Computed values

r²SCAN with HSE06 band edges run on BeZnGe2As4 (I-42m, no. 121), beryllium-on-germanium antisite (Be_Ge), in the growth that favours it most (remark: further charges may be stable) finished: defect formation energy ΔHD,q (q = 0, EF = EV) = 1.30 eV, defect formation energy ΔHD,q (q = -1, EF = EV) = 1.32 eV, defect formation energy ΔHD,q (q = -2, EF = EV) = 1.42 eV
r²SCAN+rVV10 with HSE06 band edges run on RhSF (P3m1), interstitial H, in the growth that favours it most finished: defect formation energy ΔHD,q (q = +1, EF = EV) = 0.18 eV, defect formation energy ΔHD,q (q = -1, EF = EV) = 3.73 eV
r²SCAN with HSE06 band edges run on Sr5CaAl2O8F2 (Fmm2), O vacancy, site 8c at 0 0.15 0.48, in the growth that favours it most (remark: further charges may be stable) finished: defect formation energy ΔHD,q (q = +2, EF = EV) = -5.52 eV, defect formation energy ΔHD,q (q = +1, EF = EV) = -2.21 eV, defect formation energy ΔHD,q (q = 0, EF = EV) = 1.20 eV
r²SCAN with HSE06 band edges run on CaC2 (I4/mmm, no. 139), phosphorus dopant on a carbon site (P_C), in the growth that favours it most finished: defect formation energy ΔHD,q (q = +1, EF = EV) = 1.38 eV, defect formation energy ΔHD,q (q = 0, EF = EV) = 3.92 eV